Computed values

C10H20I2N2O2Si2 in P21/c by r2SCAN+rVV10 -> mean Bader charge (N) -1.31 e, mean Bader charge (H) 0.06 e, mean Bader charge (Si) 2.88 e, mean Bader charge (C) -0.04 e, mean Bader charge (O) -1.34 e, mean Bader charge (I) -0.65 e
Mn<sub>4</sub>SrO<sub>8</sub> in C2/m by r2SCAN+U -> mean Bader charge (Sr) 1.70 e, mean Bader charge (Mn) 1.90 e, mean Bader charge (O) -1.16 e
C<sub>24</sub>H<sub>38</sub>Si<sub>2</sub> in P-1 by r2SCAN+rVV10 -> mean Bader charge (Si) 2.89 e, mean Bader charge (C) -0.27 e, mean Bader charge (H) 0.02 e
Sn<sub>4</sub>Zn<sub>3</sub>IrBa<sub>2</sub> in P-4m2 by r2SCAN -> mean Bader charge (Ba) 1.25 e, mean Bader charge (Ir) -1.19 e, mean Bader charge (Zn) -0.12 e, mean Bader charge (Sn) -0.24 e
Zn<sub>4</sub>NiBa in Immm by r2SCAN -> mean Bader charge (Ba) 1.15 e, mean Bader charge (Ni) -0.43 e, mean Bader charge (Zn) -0.18 e
PaY<sub>2</sub>K<sub>2</sub>Se<sub>6</sub> in C2/m by r2SCAN+rVV10 -> mean Bader charge (K) 0.82 e, mean Bader charge (Y) 1.97 e, mean Bader charge (Pa) 2.11 e, mean Bader charge (Se) -1.28 e
VSbSe3 in Pnma by r2SCAN+rVV10 -> mean Bader charge (V) 1.36 e, mean Bader charge (Sb) 1.00 e, mean Bader charge (Se) -0.78 e
InTi<sub>3</sub>N in C2/m by r2SCAN -> mean Bader charge (Ti) 1.02 e, mean Bader charge (In) -1.05 e, mean Bader charge (N) -2.00 e
SbP<sub>2</sub> in C2/m by r2SCAN+rVV10 -> mean Bader charge (Sb) 0.26 e, mean Bader charge (P) -0.13 e
ordered Rb<sub>0.5</sub>K<sub>0.5</sub>TlBr<sub>2</sub> in P2/m by r2SCAN+rVV10 -> mean Bader charge (Rb) 0.83 e, mean Bader charge (K) 0.84 e, mean Bader charge (Tl) 0.67 e, mean Bader charge (Br) -0.75 e
Pd<sub>2</sub>GeSb in P2<sub>1</sub>/c by r2SCAN -> mean Bader charge (Pd) -0.37 e, mean Bader charge (Ge) 0.35 e, mean Bader charge (Sb) 0.39 e
PdAgLiBr<sub>6</sub> in P-31c by r2SCAN+rVV10 -> mean Bader charge (Li) 0.90 e, mean Bader charge (Ag) 0.61 e, mean Bader charge (Pd) 0.70 e, mean Bader charge (Br) -0.37 e
HgFr<sub>4</sub>As<sub>2</sub> in R-3m by r2SCAN+rVV10 -> mean Bader charge (Fr) 0.69 e, mean Bader charge (Hg) -0.35 e, mean Bader charge (As) -1.20 e
Zr<sub>2</sub>NiSe<sub>4</sub> in C2/m by r2SCAN -> mean Bader charge (Ni) 0.49 e, mean Bader charge (Zr) 1.85 e, mean Bader charge (Se) -1.05 e
CH<sub>6</sub>CdCl<sub>3</sub>N<sub>3</sub> in Pnma by r2SCAN+rVV10 -> mean Bader charge (Cd) 1.20 e, mean Bader charge (C) 1.87 e, mean Bader charge (N) -1.31 e, mean Bader charge (H) 0.48 e, mean Bader charge (Cl) -0.67 e
CeAm2N3 in Immm by r2SCAN -> mean Bader charge (Ce) 1.86 e, mean Bader charge (Am) 1.59 e, mean Bader charge (N) -1.68 e
ZrBa<sub>3</sub>As<sub>3</sub> in Cmce by r2SCAN+rVV10 -> mean Bader charge (Ba) 1.30 e, mean Bader charge (Zr) 1.40 e, mean Bader charge (As) -1.76 e
Zn<sub>4</sub>CaSi<sub>3</sub> in P4/mmm by r2SCAN -> mean Bader charge (Ca) 1.41 e, mean Bader charge (Zn) 0.17 e, mean Bader charge (Si) -0.70 e
V3C2 in P21/m by r2SCAN -> mean Bader charge (V) 1.18 e, mean Bader charge (C) -1.77 e
Ti2MnCo in P4/mmm by r2SCAN -> mean Bader charge (Ti) 1.24 e, mean Bader charge (Mn) -1.18 e, mean Bader charge (Co) -1.30 e
GaCo<sub>5</sub>Sc<sub>2</sub>Si<sub>2</sub> in P4/mbm by r2SCAN -> mean Bader charge (Sc) 1.58 e, mean Bader charge (Co) -0.66 e, mean Bader charge (Ga) 0.07 e, mean Bader charge (Si) 0.03 e
VS<sub>4</sub>I in P-1 by r2SCAN+rVV10 -> mean Bader charge (V) 1.52 e, mean Bader charge (S) -0.35 e, mean Bader charge (I) -0.10 e
3R-silver cobalt oxide by r2SCAN+U -> mean Bader charge (Ag) 0.52 e, mean Bader charge (Co) 1.51 e, mean Bader charge (O) -1.02 e
YAuO3 in Pbcm by r2SCAN -> mean Bader charge (Y) 2.29 e, mean Bader charge (Au) 1.13 e, mean Bader charge (O) -1.14 e
ScHfNiRu in F-43m by r2SCAN -> mean Bader charge (Sc) 1.52 e, mean Bader charge (Hf) 1.45 e, mean Bader charge (Ni) -1.10 e, mean Bader charge (Ru) -1.88 e
La<sub>4</sub>AsSe<sub>3</sub> in I4/mmm by r2SCAN+rVV10 -> mean Bader charge (La) 1.58 e, mean Bader charge (As) -1.82 e, mean Bader charge (Se) -1.49 e
ordered Sc<sub>1.5</sub>Al<sub>0.5</sub>N in P6<sub>3</sub>/mmc by r2SCAN -> mean Bader charge (Sc) 1.68 e, mean Bader charge (Al) -1.15 e, mean Bader charge (N) -1.94 e
NiCuF<sub>5</sub> in Immm by r2SCAN+U -> mean Bader charge (Cu) 1.81 e, mean Bader charge (Ni) 1.57 e, mean Bader charge (F) -0.68 e
silver bismuth selenide (AgBiSe<sub>2</sub>) in R-3m by r2SCAN+rVV10 -> mean Bader charge (Ag) 0.30 e, mean Bader charge (Bi) 1.21 e, mean Bader charge (Se) -0.75 e
K2AuH in Cmcm by r2SCAN+rVV10 -> mean Bader charge (K) 0.78 e, mean Bader charge (Au) -0.76 e, mean Bader charge (H) -0.79 e
Ti4MnN2 in Cmcm by r2SCAN -> mean Bader charge (Ti) 1.35 e, mean Bader charge (Mn) -1.70 e, mean Bader charge (N) -1.85 e
TiAgS<sub>2</sub> in P6<sub>3</sub>/mmc by r2SCAN -> mean Bader charge (Ag) 0.31 e, mean Bader charge (Ti) 1.75 e, mean Bader charge (S) -1.03 e